DFT results

* C24H14N2O2Se2 (P21/c): mBEEF (remark: doubtful: it includes the strain energy of another functional's geometry) energy of formation -0.07 eV per atom
* Ag2CuF6 (No. 14): r2SCAN+U energy of formation -1.50 eV per atom
* Gd5YN6 (No. 12): DFT (r2SCAN) energy of formation -1.81 eV per atom
* CuTiS2 (No. 160): r2SCAN+rVV10 energy of formation -1.13 eV per atom
* ScRhIrGa (F-43m): DFT (r2SCAN) energy of formation -0.96 eV per atom
* SrMgZn (No. 129): DFT (r2SCAN) energy of formation -0.17 eV per atom
* Cs2SbCl4F2 (No. 2): r2SCAN+rVV10 energy of formation -2.03 eV per atom
* Al5As3Se3 (No. 25): DFT (r2SCAN) energy of formation -0.79 eV per atom
* LaVN2 (No. 123): DFT (r2SCAN) energy of formation -1.34 eV per atom
* Sr4GaGe3 (No. 25): DFT (r2SCAN) energy of formation -0.69 eV per atom
* YIrP (No. 109): DFT (r2SCAN) energy of formation -1.34 eV per atom
* NaSe2F2 (No. 12): DFT (r2SCAN) energy of formation -1.39 eV per atom
* Sr2Sn (No. 225): DFT (r2SCAN) energy of formation -0.74 eV per atom
* GaAl7N4Sb4 (No. 160): r2SCAN+D3(BJ)-ATM (remark: doubtful: it includes the strain energy of another functional's geometry) energy of formation -0.53 eV per atom
* Nb5C4N (R-3m): DFT (PBEsol) energy of formation -0.75 eV per atom
* AuInGeS4 (I-4): GAM energy of formation -0.27 eV per atom
* Li4IrAgSn2 (No. 115): DFT (r2SCAN) energy of formation -0.39 eV per atom
* LaCoAs2 (No. 129): hybrid DFT (HSE06) (remark: doubtful: it includes the strain energy of another functional's geometry) energy of formation -0.88 eV per atom
* Ca2(CO3)F2 (Pbcn): DFT (r2SCAN) energy of formation -3.10 eV per atom
* NaRuAlH6 (No. 216): DFT (r2SCAN) energy of formation -0.06 eV per atom
* Sn3GeS6SeTe (No. 8): DFT-LDA (remark: doubtful: it includes the strain energy of another functional's geometry) energy of formation -0.45 eV per atom
* Ru7Co (No. 225): hybrid DFT (HSE06) energy of formation 0.30 eV per atom
* PtTe (R-3m): optB88-vdW energy of formation -0.32 eV per atom
* Cr5Si3 (No. 140): DFT (r2SCAN) energy of formation -0.19 eV per atom [experimental value: formation enthalpy = -50.5 kcal/mol (298 K)]